Calculated properties

crystal  space group  theory  result
Tl3CO3F  P63/m  DFT-HSE06  unit cell volume (16 atoms) 317.0 Å³; volume per atom 19.82 Å³
costibite CoSbS  Pmn21  PET-OMat-S (machine-learned potential)  unit cell volume 103.2 Å³; number of formula units Z 2; volume per atom 17.20 Å³
SrAl2Si2  P-3m1  DFT-r2SCAN  conventional cell volume (Z = 1) 113.0 Å³; volume per atom 22.61 Å³
ZnBeO2  I-42d  DFT-r2SCAN  unit cell volume (Z = 4) 143.4 Å³
C3H8ClNO4  P21/c  r²SCAN+D3(BJ)-ATM  unit-cell volume 612.6 Å³; number of atoms in the cell 68; volume per atom 9.009 Å³
Tl3Nd2DySe6  C2/m  r²SCAN+rVV10  unit cell volume (Z = 2) 712.8 Å³
Ti5In3  Cmmm  rMS-RPBEl  volume of the conventional unit cell (Z = 2) 299.7 Å³; volume per atom 18.73 Å³
Ag7Cu  Fm-3m  GFN1-xTB (tight binding)  unit-cell volume 587.7 Å³; number of atoms in the cell 32
CrBe2  Fd-3m  DFT-r2SCAN  unit cell volume 228.7 Å³; number of formula units Z 8
SnSi3  P3m1  PET-OMAD-S (machine-learned potential)  unit cell volume 92.99 Å³; number of formula units Z 1
MgBe2N2  P-3m1  DFT-r2SCAN  cell volume V 37.88 Å³; number of atoms in the cell 5; volume per atom 7.576 Å³
rocksalt RaSe  -  r²SCAN+rVV10  cell volume 315.2 Å³; number of formula units Z 4; volume per atom 39.40 Å³